First-principles data

[r²SCAN] V2PdPt (space group Cmmm): energy above the convex hull = 60 meV atom⁻¹, cohesive energy (E_coh) = 5.22 eV atom⁻¹, N(EF) = 0.91 per eV per atom, unrenormalised electronic heat capacity coefficient = 8.60 mJ/(mol K²), mass density = 11.78 g/cm3, formation enthalpy with spin-orbit coupling = -0.435 eV atom⁻¹
[r²SCAN] TiCuB (space group Cmcm): energy above the convex hull = 0.0 meV atom⁻¹, cohesive energy (E_coh) = 5.56 eV atom⁻¹, N(EF) = 0.33 per eV per atom, unrenormalised electronic heat capacity coefficient = 2.37 mJ/(mol K²), mass density = 6.27 g/cm3
[r²SCAN] NaTmS2 (space group R-3m): 50 K vibrational entropy = 11.6 J/(mol K), 100 K vibrational entropy = 39.6 J/(mol K), 200 K vibrational entropy = 90.4 J/(mol K), 298 K vibrational entropy = 126.0 J/(mol K), 600 K vibrational entropy = 193.2 J/(mol K), 1000 K vibrational entropy = 243.6 J/(mol K)
[r²SCAN] Ca4Zn (space group I4/mmm): energy above the convex hull = 9 meV atom⁻¹, cohesive energy (E_coh) = 2.05 eV atom⁻¹, N(EF) = 1.04 per eV per atom, unrenormalised electronic heat capacity coefficient = 12.25 mJ/(mol K²), mass density = 2.13 g/cm3